Calculated properties

C13H9N3O2 (space group P2_1, No. 4) was studied in r2SCAN+rVV10 shifted to the HSE06 gap, where its index of refraction along b at a wavelength of 589 nm equals 1.66, its n(589 nm) at 31° from the a axis equals 2.04 and its n (λ = 589 nm, E at 44° to c) equals 2.22.
Within r2SCAN shifted to the HSE06 gap, RaPbZrTiO6 (space group P4mm) is found to have a refractive index at 589 nm (E ⊥ c) of 2.27 and a RI at 589 nm (along c) of 2.26.
Within r2SCAN+rVV10 shifted to the HSE06 gap, Rb3NpS4 (space group P2/c) is found to have a RI at 589 nm (along c) of 1.38, an index of refraction along b at a wavelength of 589 nm of 2.70 and a refractive index at 589 nm normal to the bc plane of 2.63.
BiCa2 (space group I4/mmm, No. 139) was studied in r2SCAN+rVV10 shifted to the HSE06 gap, where its refractive index at 589 nm (E ⊥ c) equals 3.81 and its RI at 589 nm (along c) equals 2.66.
Within r2SCAN+rVV10 shifted to the HSE06 gap, Rb2Ge3P3 (space group C2/m, No. 12) is found to have a n (λ = 589 nm, E at 41° to c) of 2.92, a n(589 nm) at 47° from the a axis of 3.19 and an index of refraction along b at a wavelength of 589 nm of 3.27.
Within r2SCAN shifted to the HSE06 gap, ReBaLi3N3 (space group R-3, No. 148) is found to have a refractive index at 589 nm (E ⊥ c) of 2.57 and a RI at 589 nm (along c) of 3.10.
Within r2SCAN shifted to the HSE06 gap, MoTi3Bi6O18 (space group P1, No. 1) is found to have a n (λ = 589 nm, E at 45° to c) of 2.48, a refractive index at 589 nm in a direction 44° from the b axis of 2.52 and a n(589 nm) at 6° from the a axis of 2.57.
Within r2SCAN+rVV10 shifted to the HSE06 gap, PuMgNa2Cl8 (space group P2/m, No. 10) is found to have a n(589 nm) at 30° from the a axis of 1.85, a n (λ = 589 nm, E at 33° to c) of 1.94 and an index of refraction along b at a wavelength of 589 nm of 1.95.